DFT results

| Crystal | Space group | Theory | Result |
|---|---|---|---|
| Ba2FeCrO5 | P-62m | PET-OMat, harmonic, on a structure that the potential relaxed and DFT didn't | lowest optical phonon at Γ (negative if imaginary) by a learned potential -39 cm⁻¹; highest phonon at Γ without the LO shift by a learned potential 740 cm⁻¹; lowest phonon among the waves that double the cell (negative if imaginary) by a learned potential -38 cm⁻¹; most imaginary phonon (negative, or 0 if there is none) by a learned potential -39 cm⁻¹; top of the phonon spectrum by a learned potential 745 cm⁻¹ |
| TlCaF3 | R3c | a learned potential, harmonic, on a structure that the potential relaxed and DFT didn't | lowest optical phonon at Γ (negative if imaginary) by a learned potential -6 cm⁻¹; highest phonon at Γ without the LO shift by a learned potential 455 cm⁻¹; lowest phonon among the waves that double the cell (negative if imaginary) by a learned potential 24 cm⁻¹; top of the phonon spectrum by a learned potential 486 cm⁻¹ |
| KNa₂SrFe₂P₃O₁₂ | C2/c | a learned potential, harmonic, on a structure that the potential relaxed and DFT didn't | lowest optical phonon at Γ (negative if imaginary) by a learned potential 49 cm⁻¹; highest phonon at Γ without the LO shift by a learned potential 1155 cm⁻¹; lowest phonon among the waves that double the cell (negative if imaginary) by a learned potential 26 cm⁻¹; most imaginary phonon (negative, or 0 if there is none) by a learned potential 0 cm⁻¹; top of the phonon spectrum by a learned potential 1179 cm⁻¹; mean phonon frequency by a learned potential 420 cm⁻¹ |